We ran r²SCAN on Fe2Pt9Au in No. 123 and found that its net magnetic moment is 9.98 μB/formula unit. When LiMoO3 in Pnma is calculated with GGA-PBEsol, the magnetic moment is 0.00 μB per formula unit. We ran LDA on Nb2TiRuO8 in No. 10 and found that its magnetic moment is 0.38 μB/formula unit. When BaGaSbO in Pmn21 is calculated with r²SCAN, the magnetic moment is 0.00 μB per formula unit. When PrP5 in P21/m is calculated with r²SCAN (remark: 4f moments left out), the total spin moment is 0.00 μB per formula unit. We ran r2SCAN+rVV10 on CuBS2 in No. 36 and found that its magnetic moment per formula unit is 0.00 μB. We ran r²SCAN on CrFe3 in No. 223 and found that its net magnetic moment is 5.55 μB per formula unit. We ran r2SCAN+U on CuMg2V2O8 in No. 2 and found that its net moment is 0.00 μB/formula unit. When Ba4MgTa10O30 in No. 44 is calculated with HSE, the net magnetic moment is 0.00 μB per formula unit. We ran GGA-PBE on LiZnH2(BH4) in No. 9 and found that its total spin moment per formula unit is 0.00 μB. When LaY2Ir in No. 62 is calculated with r²SCAN, the magnetic moment per formula unit is 0.34 μB. We ran r²SCAN on CsLi2NbS4 in No. 121 and found that its net magnetic moment is 0.00 μB/formula unit. When Fe2PdPt3Ni2 in Pmmm is calculated with PW91, the total spin moment is 9.30 μB per formula unit. We ran optB86b-vdW on epsilon-Co3N (remark: other calculations of this phase find no net moment) and found that its total magnetic moment per formula unit is 2.48 μB. We ran HSE06+D3 on CuSiAsTe in R3m and found that its magnetic moment is 0.00 μB per formula unit. We ran r²SCAN on RhBO3 in No. 167 and found that its total magnetic moment is 0.00 μB per formula unit.